Crystal	Functional	Remark	Result
single-layer BiOBr contacted by IrO₂(110)	r²SCAN+rVV10 with HSE06 band edges	the sheet didn't stay whole; this method failed a lab check: a barrier's change between two contacts, against spectra	p-type Schottky barrier height 3.111 eV
monolayer BiOCl on Re(0001)	r²SCAN+rVV10 with HSE06 band edges	this method failed a lab check: a barrier's change between two contacts, against spectra	p-type Schottky barrier height 3.834 eV
amorphous Ga₀.₈La₀.₂O₀.₉₁N₀.₃₉ on a GaN substrate	r²SCAN with hybrid band edges	a learned potential made the glass	hole barrier height -0.234 eV
amorphous Ta₀.₉Nb₀.₁O₂.₅ on a GaN substrate	r²SCAN with hybrid band edges	a learned potential made the glass	hole barrier height 1.259 eV
monolayer Bi2Se3 on Tl(10-10)	r²SCAN+rVV10 with HSE06 band edges	this method failed a lab check: a barrier's change between two contacts, against spectra	p-type Schottky barrier height 1.807 eV
amorphous HfO₂ covered by Cr	r²SCAN with HSE06 band edges	a learned potential made the glass; doubtful	p-type Schottky barrier height 3.99 eV
amorphous Hf₀.₆Y₀.₄O₁.₈ on a GaN substrate	r²SCAN with hybrid band edges	a learned potential made the glass	hole barrier height 1.42 eV
amorphous Al₂O₃ covered by largely disordered Al₃Sr, with 4.5 interfacial O atoms per nm²	r²SCAN with HSE06 band edges	a learned potential made the glass; doubtful	p-type Schottky barrier height 5.275 eV
amorphous Al₂O₃ covered by crystalline Nb₃Tl, with 4.5 interfacial O atoms per nm²	r²SCAN with HSE06 band edges	a learned potential made the glass; doubtful	p-type Schottky barrier height 4.058 eV
amorphous Ga0.8Ho0.2O1.5 on GaN	r²SCAN with hybrid band edges	a learned potential made the glass; 4f levels left out	hole barrier height 1.311 eV
amorphous Hf₀.₅Si₀.₅O₁.₂₂N₀.₅₂ on a GaN substrate	r²SCAN with hybrid band edges	a learned potential made the glass	hole barrier height 0.135 eV
amorphous ZrO₂ covered by crystalline HfYC₂	r²SCAN with HSE06 band edges	a learned potential made the glass; doubtful	p-type Schottky barrier height 4.411 eV
amorphous HfO₂ covered by Pt₃Mo	r²SCAN with HSE06 band edges	a learned potential made the glass; doubtful	p-type Schottky barrier height 3.15 eV
amorphous Al₂O₃ covered by crystalline Ta₃MoC₄, with 7 interfacial O atoms per nm²	r²SCAN with HSE06 band edges	a learned potential made the glass; doubtful	p-type Schottky barrier height 3.963 eV
amorphous Si₀.₇Al₀.₃O₁.₃₅N₀.₃₄ on a GaN substrate	r²SCAN with hybrid band edges	a learned potential made the glass	hole barrier height 0.472 eV
Pd₂Si(101̄0)/triclinic HfZrO₄(101) [baddeleyite (-101)]	r²SCAN+rVV10 with HSE06 band edges	this method failed a lab check: a barrier's change between two metals on one substrate	p-type Schottky barrier height 3.84 eV
amorphous Al₂O₃ covered by crystalline Ir₃Ni, with 4.5 interfacial O atoms per nm²	r²SCAN with HSE06 band edges	a learned potential made the glass; doubtful	p-type Schottky barrier height 2.609 eV
largely disordered AlNi on amorphous HfO2 with 2 O/nm² between them	r²SCAN with HSE06 band edges	a learned potential made the glass; doubtful	p-type Schottky barrier height 4.128 eV
amorphous HfO₂ covered by crystalline W₃VN₄, with 4.5 interfacial O atoms per nm²	r²SCAN with HSE06 band edges	a learned potential made the glass; doubtful	p-type Schottky barrier height 3.108 eV
crystalline MoNi on amorphous Al2O3 with 7 O/nm² between them	r²SCAN with HSE06 band edges	a learned potential made the glass; doubtful	p-type Schottky barrier height 3.167 eV
crystalline Ta3ScN4 on amorphous HfSiO4	r²SCAN with HSE06 band edges	a learned potential made the glass; doubtful	p-type Schottky barrier height 3.777 eV
amorphous HfO₂ covered by crystalline NbZr, with 7 interfacial O atoms per nm²	r²SCAN with HSE06 band edges	a learned potential made the glass; doubtful	p-type Schottky barrier height 4.409 eV
amorphous SiO₂ covered by Tc₃Co	r²SCAN with HSE06 band edges	a learned potential made the glass; doubtful	p-type Schottky barrier height 4.92 eV
amorphous Al₂O₃ covered by crystalline TaTiN₂, with 7 interfacial O atoms per nm²	r²SCAN with HSE06 band edges	a learned potential made the glass; doubtful	p-type Schottky barrier height 2.59 eV
amorphous HfO₂ covered by largely disordered IrTi, with 2 interfacial O atoms per nm²	r²SCAN with HSE06 band edges	a learned potential made the glass; doubtful	p-type Schottky barrier height 3.761 eV
P63/mmc C(0001) on P63mc PbI2(0001) [4H polytype]	r²SCAN+rVV10 with HSE06 band edges	this method failed a lab check: a barrier's change between two metals on one substrate	p-type Schottky barrier height 1.77 eV
amorphous ZrO₂ covered by crystalline Ti₃AlN₄, with 7 interfacial O atoms per nm²	r²SCAN with HSE06 band edges	a learned potential made the glass; doubtful	p-type Schottky barrier height 2.907 eV
amorphous HfSiO₄ covered by crystalline Rh, with 4.5 interfacial O atoms per nm²	r²SCAN with HSE06 band edges	a learned potential made the glass; doubtful	p-type Schottky barrier height 3.11 eV
amorphous HfO₂ covered by crystalline W₃HfC₄, with 7 interfacial O atoms per nm²	r²SCAN with HSE06 band edges	a learned potential made the glass; doubtful	p-type Schottky barrier height 3.81 eV
Fe₃Al₂Si₄(010)/PbSe(110)	r²SCAN+rVV10 with HSE06 band edges	this method failed a lab check: a barrier's change between two metals on one substrate	p-type Schottky barrier height 0.394 eV
amorphous Y₀.₇Hf₀.₃ON₀.₄₃ on a 4H-SiC substrate	r²SCAN with hybrid band edges	a learned potential made the glass	hole barrier height 1.126 eV
largely disordered CdSc on amorphous ZrO2 with 2 O/nm² between them	r²SCAN with HSE06 band edges	a learned potential made the glass; doubtful	p-type Schottky barrier height 4.366 eV